Computed values

## rock-salt CdO
r2SCAN results
unit cell volume (Z = 4): 105.5 Å³